DFT-r2SCAN run on trigonal FeCo3Ga2 (0001) surface [P-3m1], terminated by half a layer of Ga over Co and Ga finished: surface formation energy = 2.05 J/m2
r²SCAN+rVV10 run on Ca3BiTe2 [P-3m1], (12-32) surface finished: surface formation energy = 0.61 J/m2